Calculated properties

r2SCAN with HSE06 band edges run on PtAs2 (Pa-3), substitutional Si impurity at the As site, in the growth that favours it most finished: energy of formation for net charge 0 with the electron chemical potential at the VBM = 0.50 eV, energy of formation for net charge -1 with the electron chemical potential at the VBM = 0.51 eV
r2SCAN+rVV10 with HSE06 band edges run on CdZnTe2 (Cm), interstitial Cd, in the growth that favours it most finished: energy of formation for net charge +2 with the electron chemical potential at the VBM = -0.07 eV, energy of formation for net charge +1 with the electron chemical potential at the VBM = 0.99 eV, energy of formation for net charge 0 with the electron chemical potential at the VBM = 2.28 eV, energy of formation for net charge -1 with the electron chemical potential at the VBM = 4.83 eV
r2SCAN+rVV10 with HSE06 band edges run on InAl2Sb3 (Cc), interstitial H, in the growth that favours it most finished: energy of formation for net charge +1 with the electron chemical potential at the VBM = 1.39 eV, energy of formation for net charge -1 with the electron chemical potential at the VBM = 2.46 eV
r2SCAN with HSE06 band edges run on Bi3Ag25O18 (P-3), substitutional C impurity at the O site, site 6g at 0.08 0.17 0.7, in equilibrium with the phases into which the crystal would decompose (remark: further charges may be stable) finished: energy of formation for net charge +2 with the electron chemical potential at the VBM = 4.86 eV